Simulation summary

PBEsol run on NdTlS₂ (R-3m) (remark: other calculations of this phase find no net moment) finished: total magnetic moment = 3.0 μB per formula unit